First-principles data

triclinic MoVFeO7 (P-1, triclinic) | r2SCAN+U | distance to the next valence band of its spin 0.00 eV
Pr3ReO7 (Cmcm) | r2SCAN | distance to the next valence band of its spin 0.02 eV
triclinic AgMgC2O6 (P-1, triclinic) | r2SCAN | distance to the next valence band of its spin 0.26 eV
tetragonal CrCs2Cl5 (P4/mmm, tetragonal) | r2SCAN+U+rVV10 | distance to the next valence band of its spin 0.00 eV
Ce4PuS10 (I4/m) | r2SCAN | distance to the next valence band of its spin 0.06 eV
monoclinic WYbN3 (C2/c, monoclinic) | r2SCAN | distance to the next valence band of its spin 0.03 eV
orthorhombic CrScZnO4 (Imma, orthorhombic) | r2SCAN+U | distance to the next valence band of its spin 0.00 eV
wurtz-kesterite SnCoLi2S4 | r2SCAN | distance to the next valence band of its spin 0.01 eV
Li2NpMo2O10 (P-1) | r2SCAN | distance to the next valence band of its spin 1.18 eV | distance to the valence top of the other spin 0.92 eV
trigonal Nb2UCsO8 (P-3m1, trigonal) | r2SCAN+U | distance to the next valence band of its spin 1.11 eV | distance to the valence top of the other spin 1.13 eV
tetragonal VMg4O5 (I4/m, tetragonal) | r2SCAN+U | distance to the next valence band of its spin 0.00 eV
triclinic NbCuO3Cl (P-1, triclinic) | r2SCAN | distance to the next valence band of its spin 0.40 eV
orthorhombic CdGdCsTe3 (Cmcm, orthorhombic) | r2SCAN+rVV10 | distance to the next valence band of its spin 0.04 eV
Fe2SnCl6 (C2/m) | r2SCAN+U | distance to the next valence band of its spin 0.28 eV
CoPO4 (Pna21) | r2SCAN+U | distance to the next valence band of its spin 0.00 eV
hexagonal FeCaOS (P6_3mc, hexagonal) | r2SCAN | distance to the next valence band of its spin 0.00 eV
orthorhombic VCaO3 (Pnma, orthorhombic) | r2SCAN+U | distance to the next valence band of its spin 0.00 eV
triclinic MnZnP2O7 (P-1, triclinic) | r2SCAN+U | distance to the next valence band of its spin 0.00 eV
MnGa2WO8 (Cmmm) | r2SCAN+U | distance to the next valence band of its spin 0.32 eV
triclinic SnMn2BiO6 (P1, triclinic) | r2SCAN+U | distance to the next valence band of its spin 0.08 eV
tetragonal Cu3ErBa2O6 (P4/mmm, tetragonal) | r2SCAN | distance to the next valence band of its spin 0.00 eV
tetragonal MnBaSbF (P4/nmm, tetragonal) | r2SCAN+rVV10 | distance to the next valence band of its spin 0.00 eV
monoclinic Cu3Fe2Se6O18 (P2_1/c, monoclinic) | r2SCAN+U | distance to the next valence band of its spin 0.12 eV
tetragonal Fe2Ce2O5S2 (I4/mmm, tetragonal) | r2SCAN | distance to the next valence band of its spin 0.00 eV
rhombohedral V2Ni2BaO8 (R-3, rhombohedral) | r2SCAN+U | distance to the next valence band of its spin 0.22 eV
Cs2CrP3O10 (P21/c) | r2SCAN+U | distance to the next valence band of its spin 0.04 eV
SrMnPF (P4/nmm) | r2SCAN | distance to the next valence band of its spin 0.00 eV
trigonal RuCoSrO6 (P312, trigonal) | r2SCAN+U | distance to the next valence band of its spin 0.11 eV
Ni2NbBO6 (Pnma) | r2SCAN+U | distance to the next valence band of its spin 0.00 eV
rhombohedral InGdSe2 (R-3m, rhombohedral) | r2SCAN+rVV10 | distance to the next valence band of its spin 1.51 eV
rhombohedral NpK2I6 (R-3, rhombohedral) | r2SCAN+rVV10 | distance to the next valence band of its spin 0.00 eV
monoclinic UK2Rb3O6 (C2/m, monoclinic) | r2SCAN | distance to the next valence band of its spin 0.00 eV